First-principles data

## NbFe2B (Cmcm)
r²SCAN results
maximum spin moment within an atomic sphere: 2.01 μB
E(best non-AM order) − E(best AM order): -44 meV per magnetic atom